compound	symmetry	theory	remark	result
orthorhombic RhNbF8	#17	r2SCAN+rVV10	-	magnetic moment 0.00 μB/formula unit
tetragonal K2OsH5Br	#107	PBEsol	not the ground state	total magnetic moment per formula unit 2.02 μB
monoclinic NaAsF6 (sodium hexafluoroarsenate)	#8	r2SCAN	-	net moment 0.00 μB/formula unit
LaCdSbO	P4/nmm	r2SCAN	-	magnetic moment per formula unit 0.00 μB
orthorhombic Fe2Pd3Pt2Ni	#38	MS-B86bl	another spin order may be lower	net magnetic moment 8.19 μB per formula unit
orthorhombic ScInN	#59	r2SCAN	-	magnetic moment 0.00 μB/formula unit
tetragonal Mo4ReSi3	#140	r2SCAN	-	magnetic moment per formula unit 0.00 μB
LiAgTiF6	P-31c	r2SCAN+rVV10	-	total spin moment per formula unit 0.00 μB
cubic VPtSi	#216	PBE	another spin order may be lower	net magnetic moment 0.99 μB/formula unit
orthorhombic K2(NO3)(N3)	#29	r2SCAN+rVV10	-	total magnetic moment per formula unit 0.00 μB
VSe	Cmcm	LDA+U	-	magnetic moment 0.00 μB per formula unit
trigonal LiThAgP2	#156	r2SCAN+rVV10	-	total spin moment 0.00 μB per formula unit